Calculated properties

[r2SCAN+rVV10] La4ZrAs5 [I4]: lightness (L*) = 68, a* value = -1, yellowness (b*) = 1, C* = 2
[DFT-r2SCAN] CrIr2Zn2 [I4/mmm]: lightness (L*) = 82, a* value = 0.00, yellowness (b*) = 2, C* = 2
[DFT-r2SCAN] ZrCu6Zn6 [Immm]: lightness (L*) = 85, a* value = 1, yellowness (b*) = 10, C* = 10
[DFT-r2SCAN] Ni3Pt4Zn [I4/mmm]: lightness (L*) = 84, a* value = 1, yellowness (b*) = 1, C* = 1
[DFT-r2SCAN] YCu2In [Pmma]: lightness (L*) = 78, a* value = 3, yellowness (b*) = 1, C* = 3
[DFT-r2SCAN] MgCoRhAl [F-43m]: lightness (L*) = 84, a* value = -3, yellowness (b*) = 10, C* = 10
[DFT-r2SCAN] Nb2MoSn [P4_2/mmc]: lightness (L*) = 80, a* value = 0.00, yellowness (b*) = -2, C* = 2
[DFT-r2SCAN] Ni5SiBi [P4/mmm]: lightness (L*) = 79, a* value = 1, yellowness (b*) = 7, C* = 8
[r2SCAN+rVV10] CaCoB [P4/nmm]: lightness (L*) = 71, a* value = -5, yellowness (b*) = 13, C* = 14
[r2SCAN+rVV10] In2Nb3S6 [R32]: lightness (L*) = 67, a* value = 0.00, yellowness (b*) = -7, C* = 7
[DFT-r2SCAN] SrPd3Pt2 [P6/mmm]: lightness (L*) = 83, a* value = -3, yellowness (b*) = 3, C* = 4
[DFT-r2SCAN] Ta2RhPt [Cmmm]: lightness (L*) = 82, a* value = -3, yellowness (b*) = 2, C* = 4
[DFT-r2SCAN] Rh4Ge3P [Pm]: lightness (L*) = 76, a* value = -1, yellowness (b*) = 1, C* = 2
[DFT-r2SCAN] CaLaCu2Ge4 [Amm2]: lightness (L*) = 76, a* value = 2, yellowness (b*) = 2, C* = 3
[DFT-r2SCAN] Zr2CrIr2CuAl2 [P-4m2]: lightness (L*) = 74, a* value = 0.00, yellowness (b*) = 2, C* = 2
[r2SCAN+rVV10] Cu2InTe3 [Imm2]: lightness (L*) = 60, a* value = -3, yellowness (b*) = 3, C* = 4
[DFT-r2SCAN] SrYb2(PO4)2·2H2O [C2/m]: lightness (L*) = 32, a* value = 5, yellowness (b*) = 1, C* = 5
[DFT-r2SCAN] Mg2Hf2Zr [I4/mmm]: lightness (L*) = 82, a* value = 3, yellowness (b*) = 0.00, C* = 3
[DFT-r2SCAN] Nb4NiInC2 [P-6m2]: lightness (L*) = 77, a* value = 2, yellowness (b*) = -1, C* = 2
[DFT-r2SCAN] Pd5SiSb [P4/mmm]: lightness (L*) = 78, a* value = 4, yellowness (b*) = 1, C* = 4
[DFT-r2SCAN] Pt3Sn2Bi [Cmcm]: lightness (L*) = 84, a* value = -1, yellowness (b*) = 7, C* = 7
[DFT-r2SCAN] La3Ag4Al4 [Immm]: lightness (L*) = 76, a* value = -1, yellowness (b*) = 4, C* = 4
[DFT-r2SCAN] Zr3Cu3Zn8 [Immm]: lightness (L*) = 77, a* value = 1, yellowness (b*) = 4, C* = 4
[DFT-r2SCAN] YScAg4 [Cmmm]: lightness (L*) = 78, a* value = -6, yellowness (b*) = 14, C* = 15
[DFT-r2SCAN] La3Zn8Al3 [Immm]: lightness (L*) = 83, a* value = -1, yellowness (b*) = 1, C* = 2
[DFT-r2SCAN] MgPdZn11 [C2/m]: lightness (L*) = 90, a* value = 0.00, yellowness (b*) = 1, C* = 1
[DFT-r2SCAN] Sc6Cu2Zn [Immm]: lightness (L*) = 78, a* value = 2, yellowness (b*) = 4, C* = 4
[DFT-r2SCAN] La6Mg23Te [Fm-3m]: lightness (L*) = 85, a* value = -1, yellowness (b*) = 6, C* = 6
[DFT-r2SCAN] Sc13Ni6In [R-3m]: lightness (L*) = 79, a* value = 0.00, yellowness (b*) = 6, C* = 6
[DFT-r2SCAN] Rh2IrO6 [Pnnm]: lightness (L*) = 59, a* value = 1, yellowness (b*) = -3, C* = 4
[DFT-r2SCAN] beta-protactinium trihydride [Pm-3n]: lightness (L*) = 63, a* value = 3, yellowness (b*) = 5, C* = 6
[r2SCAN+rVV10] LiMn3S4F2 [P-3m1]: lightness (L*) = 58, a* value = 8, yellowness (b*) = -3, C* = 9